[HSE06+SOC] In0.3125Ga0.6875N/GaN on ZnO(10−10): electron barrier from the first layer into the second = 0.670 eV, computed first layer's gap = 2.12 eV, computed second layer's gap = 3.05 eV
[r²SCAN+rVV10] CdRu₄SnTa₂ (I4₁/amd): net magnetic moment = 0.00 μB per atom
[r²SCAN+U] O₅V₂ (P4/n), spin-unpolarized: formation energy = -2.30 eV per atom [measured: O5V2 (Pmmn): formation enthalpy -373 kcal/mol (298 K)]
[r2SCAN] MoN₃Th₂ (Immm), (015) face: surface energy = 1.72 J/m²
[r2SCAN] MgAs2O4 (P42/mbc): shear modulus = 31 GPa, Young's modulus = 81 GPa
[r2SCAN] Ba₄GaNb₃O₁₂ (Im3̄m): bulk modulus = 175 GPa
[r2SCAN] AsBaCr₂O₁₀ (P1̄): shear modulus = 18.0 GPa, Young's modulus = 46.2 GPa, Poisson ratio = 0.29, density = 3.82 g/cm³, hydrostatic bulk modulus = 34.1 GPa, universal anisotropy index = 0.67
[r2SCAN] Ag6Se2S (P42/mnm): electrons per atom (filled shells, Ag 4d) = 9.8, band centre from the valence band top (filled shells, Ag 4d) = -4.02 eV, electrons per atom (filled shells, Se 4p) = 4.8, band centre from the valence band top (filled shells, Se 4p) = -2.68 eV, electrons per atom (filled shells, S 3p) = 4.9, band centre from the valence band top (filled shells, S 3p) = -4.05 eV